Simulation summary

Zr5Mn4Au (space group P4/mmm) by DFT (r2SCAN) → bulk modulus K 91 GPa